C<sub>6</sub>H<sub>3</sub>Br<sub>3</sub>N<sub>2</sub> in Pca2<sub>1</sub> / r²SCAN+rVV10 / average net Bader charge per C atom: 0.33 e / average net Bader charge per N atom: -1.24 e / average net Bader charge per Br atom: 0.02 e
ZnPdTi in P4/nmm / DFT (r2SCAN) / average net Bader charge per Ti atom: 0.87 e / average net Bader charge per Pd atom: -1.06 e / average net Bader charge per Zn atom: 0.23 e
CrSr<sub>2</sub>SbO<sub>6</sub> in Fm-3m / r²SCAN+U / average net Bader charge per Sr atom: 1.63 e / average net Bader charge per Cr atom: 1.92 e / average net Bader charge per Sb atom: 3.12 e / average net Bader charge per O atom: -1.39 e
ZnSr<sub>2</sub>Te<sub>2</sub>F<sub>2</sub> in P-4m2 / DFT (r2SCAN) / average net Bader charge per Sr atom: 1.62 e / average net Bader charge per Zn atom: 0.59 e / average net Bader charge per Te atom: -1.04 e / average net Bader charge per F atom: -0.88 e
Ga<sub>2</sub>Pt<sub>2</sub>Ba<sub>3</sub> in Immm / DFT (r2SCAN) / average net Bader charge per Ba atom: 1.19 e / average net Bader charge per Pt atom: -1.55 e / average net Bader charge per Ga atom: -0.23 e
IrSHSe in P3m1 / r²SCAN+rVV10 / average net Bader charge per Ir atom: 0.42 e / average net Bader charge per H atom: 0.03 e / average net Bader charge per Se atom: -0.28 e / average net Bader charge per S atom: -0.18 e
InRb<sub>5</sub>Br<sub>6</sub> in C2/m / r²SCAN+rVV10 / average net Bader charge per Rb atom: 0.84 e / average net Bader charge per In atom: 0.72 e / average net Bader charge per Br atom: -0.82 e
GaLi<sub>3</sub>Cs<sub>2</sub>O<sub>4</sub> in Ibam / DFT (r2SCAN) / average net Bader charge per Cs atom: 0.81 e / average net Bader charge per Li atom: 0.88 e / average net Bader charge per Ga atom: 1.76 e / average net Bader charge per O atom: -1.50 e